{"compound": "Zn2Mo3O8", "space_group": "P63mc", "system": "temperature: 300, mass of: Zn, mass: 24.3", "method": "Boltzmann equation in r²SCAN+U, with Zn's mass set to 24.3", "orientation-averaged phonon thermal conductivity at room temperature from the Boltzmann transport equation using r²SCAN+U and a modified mass for one element [W/m-K]": 12.19, "largest principal value of the r2SCAN+U BTE lattice thermal conductivity tensor at room temperature after mass substitution on one element [W/m-K]": 14.50, "lowest directional κL at room temperature (r2SCAN+U, phonon BTE, one element's mass altered) [W/m-K]": 7.58, "ratio of highest to lowest directional lattice thermal conductivity at room temperature from the Boltzmann transport equation with r2SCAN+U and a modified atomic mass for one element": 1.91, "average isotopically pure lattice thermal conductivity at room temperature (BTE, r2SCAN+U, atomic mass of one element modified) [W/m-K]": 12.65, "average frequency-normalised phonon broadening at room temperature from Boltzmann transport in r2SCAN+U with a modified mass for one element [%]": 1.15}